Simulation summary

r2SCAN+rVV10 gives KTl2BSe3 [P21/m] a principal component of the electric field gradient at the boron site of 2.10 ×10²¹ V/m², a quadrupole asymmetry parameter for boron of 0.11, an absolute value of eQV_zz/h at the boron nucleus of 2.06 MHz and a maximum boron nuclear quadrupole resonance (NQR) frequency of 1.03 MHz.